DFT results

Task: estimate the r2SCAN result for LaMn2Al9 (space group #191).
Answer: reflection dip wavelength λ_dip 520 nm and minimum reflectance of the dip 52 %

Q: What does HSE06 give for a Cl_O center in Na2Sb4O7 (space group #15) (Wyckoff site 8f, x = 0.21, y = 0.32, z = 0.04) (remark: further charges may be stable)?
A: The (−/+) defect level above the top of the valence band is 2.69 eV and the (−/+) defect level below the bottom of the conduction band is 1.35 eV.